[r2SCAN+rVV10] Ta3W2 [No. 139]: cell volume per atom = 16.9 A^3/atom
[DFT (PBEsol)] CaPtGeSi2 [Fmm2]: cell volume per atom = 18.1 A^3/atom
[HSE06 hybrid DFT] AgZnTaO4 [No. 82]: cell volume per atom = 17.0 A^3/atom
[r2SCAN meta-GGA] K2Ba2GaGe2 [No. 6]: cell volume per atom = 42.4 A^3/atom